Simulation summary

| formula | space group | method | result |
|---|---|---|---|
| BiF3 | P63/mmc, no. 194 | PET-OMAD-S (machine-learned potential) | volume of the unit cell 102.4 Å³; number of formula units Z 2; volume per atom 12.80 Å³ |
| TiIrSi2 | P21/m | r2SCAN meta-GGA | volume of the unit cell (8 atoms) 113.2 Å³ |
| TiGa7 | Fm-3m, no. 225 | MACE-MPA-0 (machine-learned potential) | volume of the unit cell (32 atoms) 545.0 Å³; volume per atom 17.03 Å³ |
| W2CrReB4 | Pmm2 | r2SCAN meta-GGA | volume of the unit cell 79.12 Å³; number of atoms in the cell 8 |
| InGaCdO4 | R3m, no. 160 | RPBE | volume of the unit cell (hexagonal axes, Z = 3) 289.8 Å³; volume per atom 13.80 Å³ |
| Zn2PbGeAs4 | C2, no. 5 | r2SCAN meta-GGA | volume of the unit cell 393.4 Å³; number of atoms in the cell 16 |
| Pt16BiSb | C2/m | SOGGA11 | volume of the unit cell (36 atoms) 572.9 Å³ |
| AgCd8Zn3Te12 | P1, no. 1 | r2SCAN meta-GGA | volume of the unit cell (Z = 1) 794.2 Å³ |
| Ir3Si2Al | P4/mmm, no. 123 | PET-OMAD-S (machine-learned potential) | volume of the unit cell 79.51 Å³; number of formula units Z 1 |
| K2TaI6 | Fm-3m, no. 225 | DFT-LDA | volume of the unit cell (36 atoms) 1313 Å³; volume per atom 36.47 Å³ |
| Ti4Bi2Sb5As | Amm2, no. 38 | r2SCAN+D3(BJ)-ATM | volume of the unit cell (24 atoms) 513.7 Å³; volume per atom 21.41 Å³ |
| LiFeSe4O10 | Pnc2, no. 30 | r2SCAN+U | volume of the unit cell 421.4 Å³; number of atoms in the cell 32 |
| Sc2NiZn3 | R-3m | PET-OMat-S (machine-learned potential) | volume of the unit cell (hexagonal axes) 290.0 Å³; number of formula units Z 3 |
| WIrGe | F-43m | PBEsol+SOC | volume of the unit cell 204.6 Å³; number of formula units Z 4 |
| Cd3MgS2Te2 | Pmm2, no. 25 | DFT (PBEsol) | volume of the unit cell 229.8 Å³; number of formula units Z 1 |
| MnTaNb2S6 | P1, no. 1 | r2SCAN+rVV10 | volume of the unit cell 185.2 Å³; number of formula units Z 1; volume per atom 18.52 Å³ |